Task: estimate the DFT (r2SCAN) result for Mg2Ag7Ga3 (P-3m1, trigonal).
Answer: unit cell volume 203.8 Å³ and number of atoms in the cell 12

Q: What does r²SCAN0 give for CaMgSi (Pnma)?
A: The unit cell volume (Z = 4) is 273.2 Å³.